First-principles data

r2SCAN run on Sc8RhPd2 [C2/m] finished: states at the Fermi level per eV per atom of its element (Sc 3d) = 0.86, states at the Fermi level per eV per atom of its element (Rh 4d) = 0.13, states at the Fermi level per eV per atom of its element (Pd 4d) = 0.12